## Ca2Sc3Pt4 [P2_1/c]
DFT (r2SCAN) results
energy above the convex hull: 0.0 meV per atom
energy of cohesion: 5.48 eV/atom
electronic DOS g(EF): 0.54 per eV per atom
unrenormalised electronic heat capacity coefficient: 11.43 mJ/(mol K²)
ρ: 8.83 g cm⁻³
heat of formation with spin-orbit effects included: -1.122 eV/atom

## CaCrF4 [I4/mcm]
r2SCAN+U results
50 K vibrational entropy: 7.8 J/(mol K)
100 K vibrational entropy: 34.8 J/(mol K)
200 K vibrational entropy: 94.8 J/(mol K)
298 K vibrational entropy: 142.8 J/(mol K)
600 K vibrational entropy: 238.8 J/(mol K)
1000 K vibrational entropy: 313.2 J/(mol K)

## Mg2Ni3IrSi4 [P-4m2]
DFT (r2SCAN) results
energy above the convex hull: 54 meV per atom
energy of cohesion: 4.81 eV/atom
electronic DOS g(EF): 0.31 per eV per atom
unrenormalised electronic heat capacity coefficient: 7.4 mJ/(mol K²)
ρ: 6.26 g cm⁻³
heat of formation with spin-orbit effects included: -0.488 eV/atom

## rock-salt RbBr [Fm-3m]
r2SCAN+rVV10 results
50 K vibrational entropy: 24.8 J/(mol K)
100 K vibrational entropy: 53.0 J/(mol K)
200 K vibrational entropy: 85.6 J/(mol K)
298 K vibrational entropy: 105.2 J/(mol K)
600 K vibrational entropy: 139.8 J/(mol K)
1000 K vibrational entropy: 165.4 J/(mol K)
expt.: standard entropy 110 J/(mol K) (298 K)

## ZnSn(BO3)2 [R-3]
harmonic phonons in HSE06 (as a correction to r2SCAN's) results
vibrational entropy at 298 K (HSE06): 144 J/(mol K)
isochoric phonon heat capacity at 298 K (harmonic, HSE06 hybrid functional): 155 J/(mol K)
upper-to-lower edge frequency ratio of the lowest phonon band gap (HSE06, 1 if no gap): 1.3
HSE06 hybrid-functional frequency of the top Gamma-point mode excluding the LO shift: 1262 cm^-1
HSE06 most negative phonon frequency (0 if no imaginary modes): 0 cm^-1
lowest zone-center optical phonon frequency (HSE06, imaginary shown as negative): 163 cm^-1

## CdRhNiIn [F-43m]
PBEsol+DMFT results
Sommerfeld coefficient γ: 8.876 mJ/(mol K²)

## Mg2Sc2Ti [I4/mmm]
PBEsol+DMFT results
Sommerfeld coefficient γ: 11.185 mJ/(mol K²)

## Pr4Pd10In21 [C2/m]
DFT (r2SCAN) results
energy above the convex hull: 0.0 meV per atom
electronic DOS g(EF): 0.31 per eV per atom
unrenormalised electronic heat capacity coefficient: 25.9 mJ/(mol K²)
ρ: 8.91 g cm⁻³

## MgHgTe2 [I-42d]
first-order quasi-harmonic phonons in HSE06 (with r2SCAN's k-mesh correction) results
average linear thermal expansion coefficient at 300 K (HSE06): 6.8 ppm/K
HSE06 average coefficient of linear thermal expansion between 300 and 1000 K: 7.2 ppm/K
mode-averaged Gruneisen parameter ⟨γ⟩ from HSE06 at T = 300 K: 0.67
HSE06 thermal pressure coefficient at 300 K: 0.77 MPa/K
Reuss bound on the bulk modulus at 300 K calculated with the HSE06 hybrid functional: 37.6 GPa
Cp(300 K) from HSE06: 96.4 J/(mol K)

## Hf4CoGe [P4/mcc]
DFT (r2SCAN) results
energy above the convex hull: 69 meV per atom
energy of cohesion: 6.10 eV/atom
electronic DOS g(EF): 1.13 per eV per atom
unrenormalised electronic heat capacity coefficient: 15.96 mJ/(mol K²)
ρ: 12.56 g cm⁻³
heat of formation with spin-orbit effects included: -0.434 eV/atom

## FePSe [Pmn2_1]
DFT (r2SCAN) results
energy above the convex hull: 77 meV per atom
energy of cohesion: 3.84 eV/atom
electronic DOS g(EF): 0.10 per eV per atom
unrenormalised electronic heat capacity coefficient: 0.72 mJ/(mol K²)
ρ: 6.15 g cm⁻³
expt.: FePSe (arsenopyrite type, P21/c): density 6.2 g/cm³ (298 K, X-ray density)

## K2Ni3S4 [Fddd]
DFT (r2SCAN) results
50 K vibrational entropy: 30.6 J/(mol K)
100 K vibrational entropy: 90.9 J/(mol K)
200 K vibrational entropy: 197.1 J/(mol K)
298 K vibrational entropy: 274.5 J/(mol K)
600 K vibrational entropy: 423.0 J/(mol K)
1000 K vibrational entropy: 536.4 J/(mol K)

## MgGaMoO4 [Imma]
r2SCAN+U results
50 K vibrational entropy: 3.5 J/(mol K)
100 K vibrational entropy: 20.3 J/(mol K)
200 K vibrational entropy: 67.2 J/(mol K)
298 K vibrational entropy: 112.7 J/(mol K)
600 K vibrational entropy: 216.3 J/(mol K)
1000 K vibrational entropy: 301.0 J/(mol K)

## HfTa2VC3 [R3m]
PBEsol+DMFT results
Sommerfeld coefficient γ: 19.964 mJ/(mol K²)

## Hf2VAuN [P4/mmm]
DFT (r2SCAN) results
energy above the convex hull: 32 meV per atom
energy of cohesion: 6.14 eV/atom
electronic DOS g(EF): 0.31 per eV per atom
unrenormalised electronic heat capacity coefficient: 3.70 mJ/(mol K²)
ρ: 13.2 g cm⁻³
heat of formation with spin-orbit effects included: -1.043 eV/atom

## Cs5PtAs2 [P63/mmc]
r2SCAN+rVV10 results
energy above the convex hull: 0.0 meV per atom
energy of cohesion: 2.52 eV/atom
electronic DOS g(EF): 0.58 per eV per atom
unrenormalised electronic heat capacity coefficient: 10.96 mJ/(mol K²)
ρ: 5.18 g cm⁻³
heat of formation with spin-orbit effects included: -0.502 eV/atom

## Pr2Mn3Cu9As7 [P-6]
DFT (r2SCAN) results
energy above the convex hull: 31 meV per atom
electronic DOS g(EF): 0.08 per eV per atom
unrenormalised electronic heat capacity coefficient: 4.2 mJ/(mol K²)
ρ: 7.57 g cm⁻³
total moment (4f moments not included): 4.84 μB per formula unit

## RhBiSb [P21/c]
DFT (r2SCAN) results
energy above the convex hull: 29 meV per atom
energy of cohesion: 3.77 eV/atom
electronic DOS g(EF): 0.13 per eV per atom
unrenormalised electronic heat capacity coefficient: 0.90 mJ/(mol K²)
ρ: 10.24 g cm⁻³
heat of formation with spin-orbit effects included: -0.314 eV/atom

## Hf2TaZn6 [P6/mmm]
DFT (r2SCAN) results
energy above the convex hull: 66 meV per atom
energy of cohesion: 3.46 eV/atom
electronic DOS g(EF): 0.56 per eV per atom
unrenormalised electronic heat capacity coefficient: 11.88 mJ/(mol K²)
ρ: 10.76 g cm⁻³
heat of formation with spin-orbit effects included: -0.179 eV/atom

## V [Fd-3m]
PBEsol+DMFT results
Sommerfeld coefficient γ: 4.454 mJ/(mol K²)
expt.: V (Im-3m): Sommerfeld coefficient 9.82 mJ/(mol K²)

## Y5Se6 [C2/m]
r2SCAN+rVV10 results
energy above the convex hull: 0.0 meV per atom
energy of cohesion: 5.61 eV/atom
electronic DOS g(EF): 0.39 per eV per atom
unrenormalised electronic heat capacity coefficient: 10.1 mJ/(mol K²)
ρ: 5.47 g cm⁻³

## Pb3SeTe2 [P-3m1]
DFT-PBEsol results
entropy at 298.15 K: 319.38 J/(mol K)

## PtAuGa4 [P4/mmm]
DFT (r2SCAN) results
energy above the convex hull: 0.0 meV per atom
energy of cohesion: 3.85 eV/atom
electronic DOS g(EF): 0.35 per eV per atom
unrenormalised electronic heat capacity coefficient: 5.04 mJ/(mol K²)
ρ: 10.27 g cm⁻³
heat of formation with spin-orbit effects included: -0.446 eV/atom

## BaCa3F8 [Pm-3m]
DFT (r2SCAN) results
50 K vibrational entropy: 18 J/(mol K)
100 K vibrational entropy: 79 J/(mol K)
200 K vibrational entropy: 211 J/(mol K)
298 K vibrational entropy: 313 J/(mol K)
600 K vibrational entropy: 510 J/(mol K)
1000 K vibrational entropy: 660 J/(mol K)